Calculated properties

When LiFeNbO4 (Imma) is calculated with MACE-MPA-0 (machine-learned potential), the unit-cell volume is 342.9 Å³, the number of formula units Z is 4 and the volume per atom is 12.25 Å³.